When Ag2CuIn (#47) is calculated with PBEsol, the unit-cell volume is 65.71 Å³ and the number of formula units Z is 1.
When laffittite (AgHgAsS3) is calculated with PBE, the unit-cell volume (24 atoms) is 567.4 Å³.
We ran LDA on Y3HfO (#221) and found that its unit-cell volume is 104.0 Å³, its number of atoms in the cell is 5 and its volume per atom is 20.80 Å³.
When BaCaPF (#129) is calculated with PBEsol, the unit-cell volume (8 atoms) is 199.0 Å³.
We ran LAK on ordered InSe0.5S0.5 (#31) and found that its unit-cell volume is 233.9 Å³ and its number of atoms in the cell is 8.
We ran PBEsol on ZrSi3C4 (#156) and found that its unit-cell volume is 93.79 Å³ and its number of formula units Z is 1.
We ran PBEsol on V3Ta2Al (#123) and found that its unit-cell volume is 89.63 Å³ and its number of atoms in the cell is 6.
When AgAl (#123) is calculated with r2SCAN, the unit-cell volume (8 atoms) is 132.8 Å³.
When K2MnReF12 (#166) is calculated with r2SCAN, the unit-cell volume (hexagonal axes, 48 atoms) is 685.3 Å³ and the volume per atom is 14.28 Å³.
When La4Mg3Ni2 (#10) is calculated with r2SCAN, the unit-cell volume is 243.7 Å³ and the number of formula units Z is 1.
We ran HSE06 on Ca3AlN3 (P4/mmm) and found that its unit-cell volume is 114.1 Å³ and its number of formula units Z is 1.
When Ba2Te3 (I41md) is calculated with PET-OMAD-S (machine-learned potential), the unit-cell volume is 721.0 Å³ and the number of atoms in the cell is 20.